First-principles data

At the r²SCAN level, orthorhombic Re2BeB in Cmcm shows a magnetic moment of 0.00 μB/formula unit.
At the r2SCANh level, ZnTa2O6 in P42/nmc shows a magnetic moment of 0.00 μB/formula unit.
According to r2SCAN+rVV10, Sr6P2NSe in P21/c has a magnetic moment of 0.95 μB/formula unit.
According to r²SCAN, orthorhombic Y2FeGe4 in Amm2 has a magnetic moment of 0.00 μB/formula unit.
At the r²SCAN level, tetragonal GaTaMoO6 in P4_2nm shows a magnetic moment of 0.00 μB/formula unit.
At the PBEsol level, rhombohedral CuCrSe2 (copper chromium diselenide) in R3m (remark: other calculations of this phase find no net moment) shows a magnetic moment of 3.00 μB/formula unit.
According to r2SCAN+rVV10, C8H2Ni2O6 in R3m has a magnetic moment of 0.00 μB/formula unit.
According to r²SCAN, Ca2Cu3Zn14 in R-3m has a magnetic moment of 0.00 μB/formula unit.
According to r2SCAN+rVV10, monoclinic InSb2S4Cl in C2/m has a magnetic moment of 0.00 μB/formula unit.
According to r²SCAN, NaNi4As3 in P4/mmm has a magnetic moment of 0.00 μB/formula unit.
At the LDA level, hexagonal Y2CrMnO6 in P-6m2 (remark: another spin order may be lower) shows a magnetic moment of 6.98 μB/formula unit.
According to r²SCAN, orthorhombic Ca5Ga2As6 in Pbam has a magnetic moment of 0.00 μB/formula unit.
According to r2SCAN+D4, rhombohedral (C2N2)(Cl2) in R-3m has a magnetic moment of 0.00 μB/formula unit.
According to HSE06+D3, CaSnS3 in Pnma has a magnetic moment of 0.00 μB/formula unit.
According to revPBE, full-Heusler Ni2VSn (remark: in its own antiferromagnetic order) has a magnetic moment of 0.00 μB/formula unit.
At the HSE06 level, cubic CsRbGeF6 in F-43m shows a magnetic moment of 0.00 μB/formula unit.